formula & symmetry & theory & result \\
\hline
Y$_{3}$RhIr$_{2}$Zn$_{2}$Sn & Amm2 & r2SCAN & occupation n_3d per Zn atom 10; occupied Zn 3d band centre relative to E$_{F}$ -7.16 eV; occupation n_5s per Sn atom 1.4; occupied Sn 5s band centre relative to E$_{F}$ -8.17 eV; occupation n_5p per Sn atom 2.8; occupied Sn 5p band centre relative to E$_{F}$ -3.44 eV \\
Pd$_{2}$PtAu$_{2}$ & R-3m & r2SCAN & occupation n_4d per Pd atom 9.3; occupied Pd 4d band centre relative to E$_{F}$ -2.39 eV; occupation n_5d per Pt atom 8.9; occupied Pt 5d band centre relative to E$_{F}$ -3.06 eV; occupation n_5d per Au atom 9.7; occupied Au 5d band centre relative to E$_{F}$ -4.22 eV \\
TiV$_{4}$W$_{2}$ & P1 & r2SCAN & occupation n_3d per Ti atom 2.9; occupied Ti 3d band centre relative to E$_{F}$ -1.44 eV; occupation n_3d per V atom 3.9; occupied V 3d band centre relative to E$_{F}$ -1.48 eV; occupation n_5d per W atom 5.1; occupied W 5d band centre relative to E$_{F}$ -2.16 eV \\
Ca$_{3}$Ga$_{4}$Ge$_{2}$ & P-62m & r2SCAN & occupation n_4p per Ge atom 3.5; occupied Ge 4p band centre relative to E$_{F}$ -2.47 eV \\
Ti$_{2}$VIr & Ama2 & r2SCAN & occupation n_3d per Ti atom 3.0; occupied Ti 3d band centre relative to E$_{F}$ -1.63 eV; occupation n_3d per V atom 3.9; occupied V 3d band centre relative to E$_{F}$ -1.50 eV; occupation n_5d per Ir atom 7.9; occupied Ir 5d band centre relative to E$_{F}$ -3.37 eV \\
Dy$_{2}$(SO$_{3}$)$_{2}$(SO$_{4}$)·2H$_{2}$O & C2/c & r2SCAN & occupation n_2p per O atom 4.9; O 2p-band center vs. VBM (occupied states) -3.44 eV \\
Pb8O5(PO4)2 & C2/m & r2SCAN+rVV10 & occupation n_6s per Pb atom 1.7; Pb 6s-band center vs. VBM (occupied states) -5.78 eV; occupation n_6p per Pb atom 1.1; Pb 6p-band center vs. VBM (occupied states) -2.96 eV; occupation n_3p per P atom 1.1; P 3p-band center vs. VBM (occupied states) -5.35 eV \\
Ba$_{2}$NiPdN & P4/mmm & r2SCAN & occupation n_2p per N atom 4.4; occupied N 2p band centre relative to E$_{F}$ -3.71 eV \\